DFT results

Within DFT (r2SCAN), MgCd2O3 (Cmc21) is found to have a theoretical non-polar reference's band gap of 0.78 eV.
Within DFT (r2SCAN), Nb12WO33 (C2) is found to have a theoretical non-polar reference's band gap of 1.08 eV.
Mg2InSbN4 (Pmn21) was studied in DFT (r2SCAN), where its theoretical non-polar reference's band gap equals 0.71 eV.
Within DFT (r2SCAN), MgZn$_2$CrN$_4$ (#31) is found to have a theoretical non-polar reference's band gap of 0.17 eV.
KGeON (Pca21) was studied in DFT (r2SCAN), where its theoretical non-polar reference's band gap equals 2.74 eV.
Dy$_3$GaS$_6$ (#36) was studied in DFT (r2SCAN) (remark: 4f levels left out), where its theoretical non-polar reference's band gap equals 0.33 eV.